First-principles data

crystal & symmetry & functional & result \\
\hline
Ga1 La3 Ni2 & P2$_{1}$/c & r²SCAN & number of electrons in occupied 5d states per La atom 2.3; occupied La 5d band center relative to the Fermi level -1.74 eV; number of electrons in occupied 4f states per La atom 0.2; occupied La 4f band center relative to the Fermi level -1.45 eV; number of electrons in occupied 3d states per Ni atom 8.8; occupied Ni 3d band center relative to the Fermi level -2.06 eV \\
Ga2 Ni1 O6 Sn1 & R3 & r2SCAN+U & number of electrons in occupied 5s states per Sn atom 0.6; centroid of the occupied Sn 5s PDOS (E$_{VBM}$ = 0) -6.57 eV; number of electrons in occupied 5p states per Sn atom 0.9; centroid of the occupied Sn 5p PDOS (E$_{VBM}$ = 0) -4.08 eV; number of electrons in occupied 2p states per O atom 5.0; centroid of the occupied O 2p PDOS (E$_{VBM}$ = 0) -2.75 eV \\
B8 Ca1 H4 O15 & P2$_{1}$ & r²SCAN & number of electrons in occupied 1s states per H atom 0.4; centroid of the occupied H 1s PDOS (E$_{VBM}$ = 0) -6.66 eV; number of electrons in occupied 2p states per B atom 1.1; centroid of the occupied B 2p PDOS (E$_{VBM}$ = 0) -5.10 eV; number of electrons in occupied 2p states per O atom 4.9; centroid of the occupied O 2p PDOS (E$_{VBM}$ = 0) -3.26 eV \\
Mg2 Mo1 Nb2 O8 & C2/c & r2SCAN+U & number of electrons in occupied 4d states per Nb atom 2.7; centroid of the occupied Nb 4d PDOS (E$_{VBM}$ = 0) -6.07 eV; number of electrons in occupied 4d states per Mo atom 4.0; centroid of the occupied Mo 4d PDOS (E$_{VBM}$ = 0) -4.36 eV; number of electrons in occupied 2p states per O atom 5.0; centroid of the occupied O 2p PDOS (E$_{VBM}$ = 0) -5.42 eV \\
Cr2 Fe1 O24 P6 V3 & P1 & r2SCAN+U & number of electrons in occupied 3d states per Fe atom 5.6; centroid of the occupied Fe 3d PDOS (E$_{VBM}$ = 0) -7.18 eV; number of electrons in occupied 3d states per Cr atom 4.0; centroid of the occupied Cr 3d PDOS (E$_{VBM}$ = 0) -4.13 eV; number of electrons in occupied 3d states per V atom 3.1; centroid of the occupied V 3d PDOS (E$_{VBM}$ = 0) -2.47 eV \\
AgZnSb & Aem2 & r²SCAN & number of electrons in occupied 5p states per Sb atom 4.3; occupied Sb 5p band center relative to the Fermi level -3.22 eV \\
Ag2 In4 Y3 & C2/m & r²SCAN & number of electrons in occupied 4d states per Y atom 2.1; occupied Y 4d band center relative to the Fermi level -2.09 eV; number of electrons in occupied 4d states per Ag atom 9.7; occupied Ag 4d band center relative to the Fermi level -5.21 eV; number of electrons in occupied 5s states per In atom 1.1; occupied In 5s band center relative to the Fermi level -6.16 eV \\
Ir1 Ni3 V1 & Cm & r²SCAN & number of electrons in occupied 3d states per V atom 3.9; occupied V 3d band center relative to the Fermi level -2.46 eV; number of electrons in occupied 3d states per Ni atom 8.8; occupied Ni 3d band center relative to the Fermi level -2.22 eV; number of electrons in occupied 5d states per Ir atom 8.0; occupied Ir 5d band center relative to the Fermi level -3.75 eV \\